{"formula": "Y3RuIn2", "sg": "Cmmm", "xc": "r2SCAN", "unscreened plasma energy of free electrons [eV]": 2.91, "least unscreened plasma energy over polarisations [eV]": 2.72, "lowest plasmon [eV]": 12.65, "sunlight absorbed by an opaque piece [%]": 45, "daylight through a 10 nm film [%]": 25, "width of hyperbolic range [eV]": 0.00}
{"formula": "monoclinic Y6As3P2S", "sg": "C2/m, #12", "xc": "r2SCAN", "unscreened plasma energy of free electrons [eV]": 3.41, "least unscreened plasma energy over polarisations [eV]": 3.33, "lowest plasmon [eV]": 1.01, "width of clear window above plasmon [eV]": 0.41, "sunlight absorbed by an opaque piece [%]": 65, "daylight through a 10 nm film [%]": 44}
{"formula": "cubic LaMgIr4", "sg": "F-43m, #216", "xc": "r2SCAN", "unscreened plasma energy of free electrons [eV]": 3.20, "lowest plasmon [eV]": 13.19, "plasmonic quality −ε1/ε2 at 633 nm": 0.35, "sunlight absorbed by an opaque piece [%]": 33, "daylight through a 10 nm film [%]": 16, "mean interband ε2 from 800 to 2500 nm": 63}
{"formula": "monoclinic Sr2AuGe", "sg": "P21/m, #11", "xc": "r2SCAN", "unscreened plasma energy of free electrons [eV]": 2.46, "least unscreened plasma energy over polarisations [eV]": 1.41, "lowest plasmon [eV]": 10.84, "plasmonic quality −ε1/ε2 at 633 nm": 0.22, "sunlight absorbed by an opaque piece [%]": 53, "daylight through a 10 nm film [%]": 39}
{"formula": "orthorhombic La3SnS2", "sg": "Immm, #71", "xc": "r²SCAN+rVV10", "unscreened plasma energy of free electrons [eV]": 3.19, "least unscreened plasma energy over polarisations [eV]": 2.81, "lowest plasmon [eV]": 11.87, "sunlight absorbed by an opaque piece [%]": 61, "daylight through a 10 nm film [%]": 45, "width of hyperbolic range [eV]": 0.00}
{"formula": "Mg2Ni3Ga", "sg": "P63/mmc", "xc": "r2SCAN", "unscreened plasma energy of free electrons [eV]": 4.85, "least unscreened plasma energy over polarisations [eV]": 3.54, "lowest plasmon [eV]": 14.61, "plasmonic quality −ε1/ε2 at 633 nm": 0.63, "sunlight absorbed by an opaque piece [%]": 35, "daylight through a 10 nm film [%]": 33}
{"formula": "orthorhombic La2GaSe", "sg": "Cmcm, #63", "xc": "r²SCAN+rVV10", "unscreened plasma energy of free electrons [eV]": 2.59, "least unscreened plasma energy over polarisations [eV]": 1.79, "lowest plasmon [eV]": 11.76, "sunlight absorbed by an opaque piece [%]": 53, "daylight through a 10 nm film [%]": 40, "width of hyperbolic range [eV]": 0.00}
{"formula": "Y4CSe3", "sg": "I4/mmm", "xc": "r2SCAN", "unscreened plasma energy of free electrons [eV]": 4.27, "least unscreened plasma energy over polarisations [eV]": 3.48, "lowest plasmon [eV]": 1.63, "width of clear window above plasmon [eV]": 0.00, "sunlight absorbed by an opaque piece [%]": 57, "daylight through a 10 nm film [%]": 64}
{"formula": "Ca2Au9Ga3", "sg": "C222", "xc": "r2SCAN", "unscreened plasma energy of free electrons [eV]": 4.10, "least unscreened plasma energy over polarisations [eV]": 4.03, "plasmonic quality −ε1/ε2 at 633 nm": 0.93, "sunlight absorbed by an opaque piece [%]": 28, "daylight through a 10 nm film [%]": 28, "width of hyperbolic range [eV]": 0.00}
{"formula": "Mg4HfZn5", "sg": "P4/mmm", "xc": "r2SCAN", "unscreened plasma energy of free electrons [eV]": 5.44, "least unscreened plasma energy over polarisations [eV]": 4.36, "lowest plasmon [eV]": 13.43, "plasmonic quality −ε1/ε2 at 633 nm": 0.85, "sunlight absorbed by an opaque piece [%]": 23, "daylight through a 10 nm film [%]": 18}